Compound, Symmetry, Theory, Result
MgAu3Zn4, Immm, r2SCAN, interband ε2 (0.5 eV) 80; interband ε2 (0.75 eV) 44; interband ε2 (1 eV) 35; interband ε2 (1.25 eV) 28; interband ε2 (1.5 eV) 22; interband ε2 (2 eV) 13
BaPd4Sn12, Im-3, r2SCAN, interband ε2 (0.5 eV) 148; interband ε2 (0.75 eV) 91; interband ε2 (1 eV) 57; interband ε2 (1.25 eV) 37; interband ε2 (1.5 eV) 28; interband ε2 (2 eV) 25
HfBeB, P6̄m2, r2SCAN, interband ε2 (3 eV) 3.7; interband ε2 (5 eV) 9.5
Zr₆CO₂, P3̄1m, r2SCAN, interband ε2 (3 eV) 13; interband ε2 (5 eV) 7.4
CaPdAu11, C2/m, r2SCAN, interband ε2 (0.5 eV) 60; interband ε2 (0.75 eV) 48; interband ε2 (1 eV) 41; interband ε2 (1.25 eV) 25; interband ε2 (1.5 eV) 17; interband ε2 (2 eV) 12
Fe₄Pd₅Ag, P4/mmm, r2SCAN, interband ε2 (3 eV) 13; interband ε2 (5 eV) 5.5
Sc₄Ir₂Cu, R3̄m, r2SCAN, interband ε2 (3 eV) 11; interband ε2 (5 eV) 11
YMgSi, P6̄2m, r2SCAN, interband ε2 (3 eV) 18; interband ε2 (5 eV) 7.6
Y₃GaS₂, Immm, r2SCAN, interband ε2 (3 eV) 7.6; interband ε2 (5 eV) 6.0
CsCl-type CaHg, Pm3̄m, r2SCAN, interband ε2 (0.5 eV) 42; interband ε2 (0.75 eV) 12; interband ε2 (1 eV) 8.1; interband ε2 (1.25 eV) 6.5; interband ε2 (1.5 eV) 6.6; interband ε2 (2 eV) 5.4
Sn3SeS2, C2/c, r²SCAN+rVV10, interband ε2 (0.5 eV) 18; interband ε2 (0.75 eV) 15; interband ε2 (1 eV) 17; interband ε2 (1.25 eV) 20; interband ε2 (1.5 eV) 23; interband ε2 (2 eV) 32
Sr₂Ag₄Al₃, Fmmm, r2SCAN, interband ε2 (3 eV) 8.0; interband ε2 (5 eV) 4.3
Ti4AsTe5, C2/m, r2SCAN, interband ε2 (0.5 eV) 20; interband ε2 (0.75 eV) 25; interband ε2 (1 eV) 36; interband ε2 (1.25 eV) 26; interband ε2 (1.5 eV) 16; interband ε2 (2 eV) 10
Y₆AlS₅, C2/m, r2SCAN, interband ε2 (0.5 eV) 29; interband ε2 (0.75 eV) 12; interband ε2 (1 eV) 8.6; interband ε2 (1.25 eV) 11; interband ε2 (1.5 eV) 11; interband ε2 (2 eV) 8.3
Sc₆CoAl₂, P6̄2m, r2SCAN, interband ε2 (0.5 eV) 49; interband ε2 (0.75 eV) 31; interband ε2 (1 eV) 32; interband ε2 (1.25 eV) 25; interband ε2 (1.5 eV) 22; interband ε2 (2 eV) 15
ZrCuZn₃, P2₁/m, r2SCAN, interband ε2 (0.5 eV) 81; interband ε2 (0.75 eV) 59; interband ε2 (1 eV) 44; interband ε2 (1.25 eV) 34; interband ε2 (1.5 eV) 23; interband ε2 (2 eV) 16
Ca₃In₂Ge₃, Cmcm, r2SCAN, interband ε2 (3 eV) 16; interband ε2 (5 eV) 5.8
ScCoRuAl, F4̄3m, r2SCAN, interband ε2 (3 eV) 11; interband ε2 (5 eV) 13
Pd₆GeSb, P4/mmm, r2SCAN, interband ε2 (3 eV) 13; interband ε2 (5 eV) 7.8
Ti₂GeH, I4/mcm, r2SCAN, interband ε2 (3 eV) 13; interband ε2 (5 eV) 10
BaRhAsF, P4/nmm, r2SCAN, interband ε2 (0.5 eV) 6.3; interband ε2 (0.75 eV) 8.9; interband ε2 (1 eV) 4.8; interband ε2 (1.25 eV) 2.3; interband ε2 (1.5 eV) 1.9; interband ε2 (2 eV) 7.1
Sr₃Au₄Sn₄, Immm, r2SCAN, interband ε2 (0.5 eV) 57; interband ε2 (0.75 eV) 38; interband ε2 (1 eV) 28; interband ε2 (1.25 eV) 22; interband ε2 (1.5 eV) 20; interband ε2 (2 eV) 11
BaBe₁₃, Fm3̄c, r2SCAN, interband ε2 (0.5 eV) 51; interband ε2 (0.75 eV) 36; interband ε2 (1 eV) 27; interband ε2 (1.25 eV) 40; interband ε2 (1.5 eV) 24; interband ε2 (2 eV) 17
Sr5Cd4In, P4/mmm, r2SCAN, interband ε2 (0.5 eV) 67; interband ε2 (0.75 eV) 27; interband ε2 (1 eV) 13; interband ε2 (1.25 eV) 9.4; interband ε2 (1.5 eV) 8.6; interband ε2 (2 eV) 12